DFT results

DFT-PBEsol run on Fe15Mn (Pm-3m) finished: net moment m per formula unit = 32.51 Bohr magnetons